According to DFT-r2SCAN, a random mixed crystal of Y5Si2.25In0.75 (No. 193) has a mixing energy per atom (ΔE_mix) of 12.9 meV/atom, a regular-solution coefficient of the mixing energy of 0.183 eV per shared site, a crystallographic density D_x of 4.76 g/cc and a deviation from Vegard's law, (V − V_Vegard)/V_Vegard of 0.1 %.
According to DFT-r2SCAN, a random mixed crystal of V5S2Se2 (No. 87) (remark: The cell didn't keep the structure that is given, since the atoms of one kind of site moved 0.16 Å together, so its values are those of a distorted form) has a mixing energy per atom (ΔE_mix) of 13.4 meV/atom, a regular-solution coefficient of the mixing energy of 0.121 eV per shared site, a net spin magnetic moment per atom of 0.00 μB per atom, a crystallographic density D_x of 5.09 g/cc and a deviation from Vegard's law, (V − V_Vegard)/V_Vegard of 4.6 %.